Simulation summary

Na2Au2SeS [#38] / r²SCAN shifted to the HSE06 gap / refractive index at 589 nm (along a): 2.77 / refractive index at 589 nm (along b): 2.23 / refractive index at 589 nm (along c): 2.48